BiTeI [P3m1, #156] by LAK → unit cell volume (Z = 1) 126.8 Å³, volume per atom 42.26 Å³
Cu₂CdTiTe₄ [I4̄2m, #121] by PET-OMat-S (machine-learned potential) → unit-cell volume (16 atoms) 472.7 Å³